First-principles data

Ir3 La2 Ta1 (No. 166) by r2SCAN -> ⟨q_Bader⟩(La) 1.41 e, ⟨q_Bader⟩(Ta) 1.07 e, ⟨q_Bader⟩(Ir) -1.30 e
Hf1 Pd1 Si1 (No. 62) by r2SCAN -> EFG tensor eigenvalue V_zz for Hf -7.88 ×10²¹ V/m², hafnium electric field gradient (EFG) asymmetry parameter 0.00, magnitude of the Hf quadrupole coupling constant 642 MHz, highest nuclear quadrupole resonance frequency of hafnium 138 MHz, EFG tensor eigenvalue V_zz for Pd -2.06 ×10²¹ V/m², palladium electric field gradient (EFG) asymmetry parameter 0.34
perovskite CaTiO3 (No. 62), Ti 2p level, reference: titanium, in space group 194 by r2SCAN -> core-electron binding energy (CEBE) measured from the VB top 455.05 eV, core-electron binding energy shift (ΔCEBE) 1.25 eV, initial-state core-level shift -0.51 eV, core-hole screening contribution to the binding energy shift 1.76 eV
CaYCuSe2S (Cmcm) by r2SCAN -> average volume per atom 22.1 Å³ per atom
Al1 Pt1 Zr1 (No. 190) by r2SCAN -> Drude plasma frequency 2.1 eV, root-mean-square Fermi velocity 0.20 ×10⁶ m/s, ħω_ln 13 meV, λ-weighted rms phonon frequency √⟨ω²⟩ 18 meV, Eliashberg function moment 2∫ω α²F(ω) dω 260 meV², phonon energy at which the cumulative electron-phonon coupling λ(ω) reaches half its total 13 meV
Ba2 Cu2 F2 S1 Se1 (No. 99) by r2SCAN -> G 27.8 GPa, Young's modulus E 72.7 GPa, Poisson ratio 0.31, mass density 5.80 g/cc, inverse volume compressibility 63.1 GPa, universal anisotropic index 0.40
Co3 Ni2 Y1 (No. 191) by PBEsol+DMFT at 600 K with a fixed double counting, paramagnetic -> calculated paramagnetic-phase band gap from dynamical mean-field theory 0.0 eV, DMFT mass enhancement 2.08, γ per formula unit (DMFT) 79.2 mJ/(mol K²), maximum DMFT instantaneous local moment √⟨m_z²⟩ 1.59 μB, DMFT long-time local moment along one axis in the paramagnetic state, maximum over sites 0.75 μB
Cs6TiS4 (P63mc) by HSE06 -> calculated min. direct gap 0.74 eV
perovskite LaRhO3, Rh_i by r2SCAN with HSE06 band edges -> number of singly occupied orbitals in the +1 charge state 0.00, number of singly occupied orbitals in the 0 charge state 1
ZnInAlTeSe3 (P1), at 600 K by r2SCAN+rVV10 -> median mean free path of heat carriers 42 nm, median v_g of heat-carrying phonons 2.0 km s⁻¹, median relaxation time τ of the heat carriers 19 ps
alpha-quartz GeO2, (V_Ge–F_O) defect complex by HSE06 (remark: F_O–v_Ge can rearrange into a lower defect; v_Ge can rearrange into a lower defect) -> binding energy E_b for neutral pair from neutral constituents (positive means attraction) 4.32 eV
Cs2 Mo1 Ni1 Se4 (No. 70) by r2SCAN+rVV10 shifted to the HSE06 gap -> calculated absorption onset energy minus bandgap 0.45 eV, photon energy hν at the 10 per micron onset of direct absorption 1.97 eV, ideal PCE at 0.5 μm absorber thickness (direct transitions only) 19.1 %
Hg3 N2 O4 (No. 156) by HSE06 -> calculated band gap 2.49 eV
Fe3Co2Pt (P-3m1), on the lattice of Fe3Co2Ni by WC -> net spin moment 2.01 μB/atom
CaY2ScS4 (P2/m) by r2SCAN -> G 55.0 GPa, Young's modulus E 137 GPa, Poisson ratio 0.24, mass density 3.95 g/cc, inverse volume compressibility 89.3 GPa, universal anisotropic index 1.0
N6 Nb3 Ti1 Zr2 (No. 156) by MS1 -> DOS within ~0.4 eV of E_F 0.341 states/eV per atom
Mn3ZrS5 (C2/m) by r2SCAN+rVV10 -> average volume per atom 17.8 Å³ per atom
Y7Ni2S2 (Imm2) by r2SCAN -> 11 component of the elastic stiffness tensor in Voigt notation 126 GPa, 12 component of the elastic stiffness tensor in Voigt notation 48.6 GPa, 13 component of the elastic stiffness tensor in Voigt notation 46.9 GPa, 22 component of the elastic stiffness tensor in Voigt notation 110 GPa, 23 component of the elastic stiffness tensor in Voigt notation 31.6 GPa, 33 component of the elastic stiffness tensor in Voigt notation 81.3 GPa
C16H9NO2S (No. 2) by r2SCAN+rVV10 -> energy above the hull (EAH) 226 meV/atom, cohesive energy per atom 5.52 eV atom⁻¹, mass density 1.51 g/cc
B2 Be2 O5 (No. 5) by r2SCAN -> electronic part of the relative permittivity at the r²SCAN level 2.94
Si0.482C0.365N0.153:H glass (15 at.% H, density 2.603 g/cm³) by r2SCAN with HSE06's shift (remark: a learned potential made the glass; this method failed a lab check: refractive index) -> refractive index at 633 nm 2.447
Pt2 Rh3 V4 (No. 12) by r2SCAN -> ⟨q_Bader⟩(V) 1.14 e, ⟨q_Bader⟩(Rh) -0.72 e, ⟨q_Bader⟩(Pt) -1.18 e
Pt8 Ta1 (No. 139) by r2SCAN -> unit-cell edge length a 8.404 Å, c 3.929 Å, mass density 20.85 g/cc, mean nearest-neighbour distance 2.748 Å, minimum atomic pair distance r_min 2.725 Å
Ru1 Ti1 Zr1 (No. 74) by r2SCAN -> mean Bader basin volume V_Bader of Zr 15.9 Å³, mean Bader basin volume V_Bader of Ti 12.7 Å³, mean Bader basin volume V_Bader of Ru 23.7 Å³
C1 Ge1 Mn2 Y1 (No. 63), double counting: fixed, bands: pbesol, kelvin: 600 by PBEsol+DMFT at 600 K with a fixed double counting -> minimum of the magnetic-ion character at the VBM and at the CBM (DMFT, 0 if gapless or if the gap is set by a wide band) 0.00 %
Ac1 B4 Fe3 O12 (No. 155) by r2SCAN+U -> Fe 3d electron count per atom (filled states) 5.6, mean energy of the filled iron 3d states measured from the valence band edge -5.98 eV, Ac 6d electron count per atom (filled states) 1.0, mean energy of the filled actinium 6d states measured from the valence band edge -3.50 eV, Ac 5f electron count per atom (filled states) 0.4, mean energy of the filled actinium 5f states measured from the valence band edge -3.08 eV
Cu2 O4 Si1 (No. 122), +1.6% (001) biaxial strain by PBEsol (remark: doubtful: two programs disagree under PBEsol) -> ⟨σ_∥⟩ (tension positive) 0.970 GPa
C7H8ClNOZn (No. 19) by r2SCAN+rVV10 -> mean Bader basin volume V_Bader of N 13.6 Å³, mean Bader basin volume V_Bader of H 6.6 Å³, mean Bader basin volume V_Bader of Zn 11.8 Å³, mean Bader basin volume V_Bader of C 9.8 Å³, mean Bader basin volume V_Bader of O 13.9 Å³, mean Bader basin volume V_Bader of Cl 34.6 Å³
Rb3CrNp2S6 (C2/m) by r2SCAN+rVV10 -> net spin moment 0.00 μB/atom
Mg1 N2 Th1 (No. 166) by r2SCAN -> mass density 7.98 g/cc, energy above the lowest-energy combination of other phases 137 meV/atom, cohesive energy per atom 5.63 eV atom⁻¹
N3 P1 Zr1 (No. 15) by r2SCAN -> valence-band hole effective mass at an angle of 17° to c 0.74 m₀, hole effective mass along the b axis 1.7 m₀, hole mass 17° off the bc-plane normal 4.7 m₀
In2 Ta1 Ti3 (No. 123), at 10 gigapascals by r2SCAN -> ΔV/V -7.069 %